compound, space group, theory, result
cubic perovskite barium zirconate, -, MACE-MPA-0 (machine-learned potential), unit cell volume 77.11 Å³; number of formula units Z 1
HfRu5Si4, #123, MACE-MPA-0 (machine-learned potential), unit cell volume 134.8 Å³; number of atoms in the cell 10; volume per atom 13.48 Å³